{"compound": "Cs5Am2S4ICl8", "space_group": "Immm", "method": "r2SCAN+rVV10", "abs(m_spin) on Am (SOC) [Bohr magnetons]": 5.31, "abs(m_spin) on S (SOC) [Bohr magnetons]": 0.15}
{"compound": "Tl4PaSe4", "space_group": "C2/m", "method": "r2SCAN+rVV10", "abs(m_spin) on Pa (SOC) [Bohr magnetons]": 0.87}
{"compound": "Rb2PuHCl6", "space_group": "P-1", "method": "r2SCAN+rVV10", "abs(m_spin) on Pu (SOC) [Bohr magnetons]": 4.53, "net μ_spin (SOC) [μB per formula unit]": 4.85}
{"compound": "Ta2CoNi6", "space_group": "C2/m", "method": "DFT-r2SCAN", "abs(m_spin) on Co (SOC) [Bohr magnetons]": 0.83}
{"compound": "Tl3CrNp3Se8", "space_group": "R-3m", "method": "r2SCAN+rVV10", "abs(m_spin) on Cr (SOC) [Bohr magnetons]": 3.10, "abs(m_spin) on Np (SOC) [Bohr magnetons]": 3.33}
{"compound": "Pb2NpO5", "space_group": "Immm", "method": "r2SCAN+U", "abs(m_spin) on Np (SOC) [Bohr magnetons]": 0.99}
{"compound": "Np2O2BrCl", "space_group": "P4mm", "method": "r2SCAN+U", "abs(m_spin) on Np (SOC) [Bohr magnetons]": 3.27, "net μ_spin (SOC) [μB per formula unit]": 7.76}
{"compound": "Cm2Sn2O7", "space_group": "Fd-3m", "method": "DFT-r2SCAN", "magnitude of the Cm spin magnetic moment with spin-orbit coupling [Bohr magnetons]": 6.17}
{"compound": "ScFeRhIr", "space_group": "F-43m", "method": "DFT-r2SCAN", "abs(m_spin) on Fe (SOC) [Bohr magnetons]": 3.53, "abs(m_spin) on Rh (SOC) [Bohr magnetons]": 0.70, "abs(m_spin) on Ir (SOC) [Bohr magnetons]": 0.61, "net μ_spin (SOC) [μB per formula unit]": 4.68}
{"compound": "Pu(HPO3)2", "space_group": "P-3m1", "method": "r2SCAN+rVV10", "abs(m_spin) on Pu (SOC) [Bohr magnetons]": 3.38}
{"compound": "LaZrSb", "space_group": "P4/nmm", "method": "r2SCAN+rVV10", "abs(m_spin) on La (SOC) [Bohr magnetons]": 0.22, "net μ_spin (SOC) [μB per formula unit]": 0.64}
{"compound": "YFe6Sn6", "space_group": "P6/mmm", "method": "DFT-r2SCAN", "abs(m_spin) on Fe (SOC) [Bohr magnetons]": 2.73}